Computed values

Task: estimate the r2SCAN+rVV10 result for EuGa2Se4 (Cccm).
Answer: energy above hull 7 meV/atom, cohesive energy 3.95 eV/atom and density 5.57 g/cm³
Experimentally, EuGa2Se4 (orthorhombic, Fddd) has a density of 5.48 g/cm³ (X-ray density).

Q: What does r2SCAN+rVV10 give for CdNa2PuSe4 (P2/m)?
A: The energy above hull is 27 meV/atom, the cohesive energy is 3.57 eV/atom, the density is 6.03 g/cm³ and the formation energy with spin-orbit coupling is -1.313 eV/atom.

Q: What does DFT-r2SCAN give for La2O5RaZn (I4/mcm)?
A: The energy above hull is 0.0 meV/atom, the cohesive energy is 5.81 eV/atom, the density is 7.64 g/cm³ and the formation energy with spin-orbit coupling is -3.030 eV/atom.

Task: estimate the DFT-r2SCAN result for Sr2Fe2P2N (C2/m).
Answer: energy above hull 0.0 meV/atom, cohesive energy 4.44 eV/atom and density 4.67 g/cm³

Task: estimate the DFT-r2SCAN result for Al2CuO4 (I41/amd).
Answer: energy above hull 65 meV/atom, cohesive energy 5.72 eV/atom and density 4.62 g/cm³
In experiments on Al2CuO4 (spinel, Fd-3m), the density is 4.6 g/cm³ (X-ray density).

Q: What does r2SCAN+rVV10 give for Bi3InSe6 (P21/m)?
A: The energy above hull is 17 meV/atom, the cohesive energy is 3.13 eV/atom, the density is 7.10 g/cm³ and the formation energy with spin-orbit coupling is -0.406 eV/atom.

Q: What does DFT-r2SCAN give for Li3CaVN3 (R-3)?
A: The energy above hull is 21 meV/atom, the cohesive energy is 4.27 eV/atom and the density is 2.83 g/cm³.

Q: What does DFT-r2SCAN give for BiGaO3 (P21/c)?
A: The energy above hull is 65 meV/atom, the cohesive energy is 4.37 eV/atom, the density is 7.60 g/cm³ and the formation energy with spin-orbit coupling is -1.545 eV/atom.

Task: estimate the r2SCAN+rVV10 result for K2Se4SrU (P2/m).
Answer: energy above hull 7 meV/atom, cohesive energy 4.37 eV/atom and density 4.84 g/cm³

Task: estimate the r2SCAN+U result for EuFe4Cm3O12 (Pm).
Answer: energy above hull 0.0 meV/atom, density 9.21 g/cm³, net moment 13 μB per formula unit and formation energy with spin-orbit coupling -2.659 eV/atom

Task: estimate the DFT-r2SCAN result for CdP2Si chalcopyrite.
Answer: energy above hull 0.0 meV/atom, cohesive energy 3.42 eV/atom and density 3.96 g/cm³
Measurements on CdP2Si (I-42d) find a density of 4 g/cm³ (chalcopyrite).

Q: What does DFT-r2SCAN give for In12Ga4Ir2O15 (Pnn2)?
A: The energy above hull is 0.0 meV/atom, the cohesive energy is 4.49 eV/atom, the density is 7.54 g/cm³ and the formation energy with spin-orbit coupling is -1.550 eV/atom.

Q: What does DFT-r2SCAN give for Bi6HgO4(AsO4)4 (P-1)?
A: The energy above hull is 0.0 meV/atom, the cohesive energy is 4.02 eV/atom, the density is 7.67 g/cm³ and the formation energy with spin-orbit coupling is -1.266 eV/atom.

Q: What does DFT-r2SCAN give for NaS6Ta (Cc)?
A: The energy above hull is 10 meV/atom, the cohesive energy is 4.10 eV/atom, the density is 3.81 g/cm³ and the formation energy with spin-orbit coupling is -0.756 eV/atom.

Q: What does r2SCAN+rVV10 give for Ba8Br4N3P (R-3m)?
A: The energy above hull is 44 meV/atom, the cohesive energy is 4.14 eV/atom and the density is 5.01 g/cm³.

Task: estimate the DFT-r2SCAN result for KPuVO5 (C2/c).
Answer: energy above hull 47 meV/atom, cohesive energy 5.76 eV/atom, density 5.23 g/cm³ and formation energy with spin-orbit coupling -2.902 eV/atom

Q: What does r2SCAN+rVV10 give for orthorhombic F6Te?
A: The energy above hull is 0.0 meV/atom, the cohesive energy is 3.34 eV/atom, the density is 4.17 g/cm³ and the formation energy with spin-orbit coupling is -2.213 eV/atom.
Measurements on F6Te (phase not stated) find a density of 4.006 g/cm³ (82 K, solidified gas).

Q: What does r2SCAN+rVV10 give for Br8K3Na3Sn (R-3m)?
A: The energy above hull is 22 meV/atom, the cohesive energy is 3.10 eV/atom, the density is 3.28 g/cm³ and the formation energy with spin-orbit coupling is -1.658 eV/atom.

Task: estimate the r2SCAN+U result for AcNp2O9Rb3 (P-3m1).
Answer: energy above hull 26 meV/atom and density 7.05 g/cm³

Q: What does r2SCAN+rVV10 give for NaRhBr4 (C2/m)?
A: The energy above hull is 59 meV/atom, the cohesive energy is 3.06 eV/atom and the density is 4.78 g/cm³.

Q: What does r2SCAN+rVV10 give for C5H6Cl3GeN (P21/c)?
A: The energy above hull is 141 meV/atom, the cohesive energy is 4.43 eV/atom and the density is 1.95 g/cm³.

Task: estimate the r2SCAN+U result for Ba3CaCu6La2O13 (Cm).
Answer: energy above hull 30 meV/atom and density 6.10 g/cm³

Q: What does r2SCAN+rVV10 give for C5H3ClCuN2O2 (Pc)?
A: The energy above hull is 222 meV/atom, the cohesive energy is 5.06 eV/atom and the density is 2.25 g/cm³.

Q: What does r2SCAN+U+rVV10 give for AsCl6CoCs (C2)?
A: The energy above hull is 85 meV/atom and the density is 2.89 g/cm³.

Task: estimate the r2SCAN+rVV10 result for BaSb2Te4 (Cmcm).
Answer: energy above hull 67 meV/atom, cohesive energy 3.18 eV/atom, density 5.99 g/cm³ and formation energy with spin-orbit coupling -0.624 eV/atom

Q: What does r2SCAN+rVV10 give for AgPu2Se6Tl3 (C2/m)?
A: The energy above hull is 40 meV/atom, the cohesive energy is 3.80 eV/atom, the density is 8.29 g/cm³ and the formation energy with spin-orbit coupling is -0.966 eV/atom.

Q: What does DFT-r2SCAN give for Ni2Sn2VY (Pmn21)?
A: The energy above hull is 43 meV/atom, the cohesive energy is 4.53 eV/atom, the density is 7.27 g/cm³ and the formation energy with spin-orbit coupling is -0.426 eV/atom.

Task: estimate the DFT-r2SCAN result for Cs3Cu2F9Rb (P-3m1).
Answer: energy above hull 47 meV/atom, cohesive energy 3.69 eV/atom and density 5.01 g/cm³

Q: What does r2SCAN+U+rVV10 give for Cl4MnTl (Cccm)?
A: The energy above hull is 156 meV/atom, the density is 3.06 g/cm³ and the formation energy with spin-orbit coupling is -1.123 eV/atom.

Task: estimate the r2SCAN+rVV10 result for Cl6IrLiRb2 (P-3m1).
Answer: energy above hull 0.0 meV/atom, cohesive energy 3.59 eV/atom, density 3.95 g/cm³ and formation energy with spin-orbit coupling -1.715 eV/atom

Q: What does DFT-r2SCAN give for cubic CaZrF6 (Fm-3m)?
A: The energy above hull is 38 meV/atom, the cohesive energy is 5.74 eV/atom and the density is 2.62 g/cm³.

Task: estimate the r2SCAN+U result for Cr2LiO6Sb (R3).
Answer: energy above hull 66 meV/atom, density 5.31 g/cm³ and formation energy with spin-orbit coupling -2.107 eV/atom